Calculated properties

crystal & space group & functional & result \\
\hline
Al2 B4 Hf3 & R32 & HSE06 & unit cell volume (hexagonal axes, 27 atoms) 334.5 Å³ \\
hexagonal-diamond germanium & - & GFN1-xTB (tight binding) & unit cell volume (4 atoms) 97.40 Å³; volume per atom 24.35 Å³ \\
chalcopyrite silver indium sulfide & - & optB86b-vdW & unit cell volume (Z = 4) 392.8 Å³; volume per atom 24.55 Å³ \\
Co1 Ga3 Ge2 Sc3 & P-62m & r2SCAN+rVV10 & unit cell volume (Z = 1) 148.4 Å³ \\
bismuth antimonate & Cmmm & SevenNet-l3i5 (machine-learned potential) & unit cell volume (Z = 2) 175.2 Å³ \\
P2 Ru2 Sc1 & I4/mmm & optB88-vdW & unit cell volume (Z = 2) 150.9 Å³ \\
gamma-MoNi3 & - & r2SCAN & unit cell volume 92.32 Å³; number of atoms in the cell 8 \\
GST124 & C2/m & r2SCAN & unit cell volume 418.0 Å³; number of formula units Z 2 \\
Al7 Mn5 Sc6 & P63/mcm & r2SCAN & unit cell volume 634.0 Å³; number of formula units Z 2 \\
HfZrNi8As4 & Cmmm & PBEsol & unit cell volume 361.9 Å³; number of formula units Z 2 \\
Br1 Cl2 Rb1 & R-3m & PBEsol+D3 & unit cell volume (hexagonal axes, Z = 3) 346.3 Å³ \\
O4 Ti1 W1 & Cmmm & PBEsol & unit cell volume (12 atoms) 128.9 Å³; volume per atom 10.75 Å³ \\